DFT results

Al2 B1 N3 (space group I4̄m2, no. 119) / RPBE / calculated lowest direct band-gap energy E_dir: 3.288 eV
Al1 B1 P2 (space group R3m, no. 160) / GGA-PBEsol / calculated lowest direct band-gap energy E_dir: 1.456 eV